DFT results

Task: estimate the r2SCAN+rVV10 result for Hg₂CdS₃ [Cc, #9].
Answer: hole effective mass m_h* at 12° from the (001) normal 0.73 mₑ, hole band mass in a direction inclined at 12° to [100] 0.78 mₑ and b-axis hole effective mass 0.81 mₑ

Q: What does r2SCAN+U give for double perovskite La₂CoTiO₆?
A: The hole effective mass m_h* at 15° from the (001) normal is 4.8 mₑ, the b-axis hole effective mass is 8.1 mₑ and the hole band mass in a direction inclined at 15° to [100] is 16 mₑ.

Q: What does r2SCAN+U give for Ba₂AmWO₆ [C2/m, #12]?
A: The hole effective mass perpendicular to the ab plane is 1.9 mₑ and the b-axis hole effective mass is 5.3 mₑ.

Task: estimate the r2SCAN+rVV10 result for ZnS₂O₆·6H₂O [P1̄, #2].
Answer: hole band mass in a direction inclined at 4° to [100] 4.8 mₑ, m_h* (12° from b) 9.6 mₑ and hole effective mass m_h* at 10° from the (001) normal 44 mₑ